First-principles data

[optB88-vdW] NbSe2Cl2 [C2/m, No. 12]: cell volume V (20 atoms) = 480.5 Å³
[BLYP] RbCuZrS3 [Cmcm]: cell volume V = 592.6 Å³, number of atoms in the cell = 24
[HSE06 hybrid DFT] TiHf2NbC2 [Pm, No. 6]: cell volume V = 90.03 Å³, number of formula units Z = 1
[r2SCAN meta-GGA] NaNbF5 [C2/c, No. 15]: cell volume V (Z = 4) = 437.6 Å³, volume per atom = 15.63 Å³
[r2SCAN meta-GGA] PbPo [Fm-3m, No. 225]: cell volume V (Z = 4) = 296.2 Å³
[MS2] VMoO5 [P4/n, No. 85]: cell volume V (14 atoms) = 190.4 Å³, volume per atom = 13.60 Å³
[B3LYP] K3B6O10Cl [R3m]: cell volume V (hexagonal axes) = 805.2 Å³, number of formula units Z = 3
[BEEF-vdW] Ga3AlNAs3 [Amm2, No. 38]: cell volume V (16 atoms) = 332.9 Å³